V₂MoCr (R-3m)
functional: r2SCAN
ρλ product along the least favorable axis: 10.1 ×10⁻¹⁶ Ω m²

MoNi₁₂Al₃ (P4/mmm)
functional: r2SCAN
ρλ product along the least favorable axis: 72.7 ×10⁻¹⁶ Ω m²
charge-current spin polarization P_j: 13 %

Sc5Zr (Amm2)
functional: r2SCAN
ρλ product along the least favorable axis: 47.7 ×10⁻¹⁶ Ω m²
charge-current spin polarization P_j: 0.0 %

Ba₈PtAu₃ (C222)
functional: r2SCAN
ρλ product along the least favorable axis: 42.1 ×10⁻¹⁶ Ω m²